Calculated properties

Q: What does r²SCAN+D3(BJ) give for ordered In0.5Al0.5Ag3 [P4/mmm, tetragonal]?
A: The cell volume is 136.9 Å³ and the number of atoms in the cell is 8.

Q: What does PET-OMAD-S (machine-learned potential) give for In2AlSb3 [P3m1]?
A: The unit-cell volume is 195.9 Å³ and the number of atoms in the cell is 6.

Q: What does r2SCAN meta-GGA give for CaPd6Tl [Pmma, orthorhombic]?
A: The cell volume is 269.1 Å³, the number of formula units Z is 2 and the volume per atom is 16.82 Å³.

Q: What does HSE06 hybrid DFT give for Ag3SO4F [P-43m, cubic]?
A: The cell volume is 129.2 Å³, the number of formula units Z is 1 and the volume per atom is 14.36 Å³.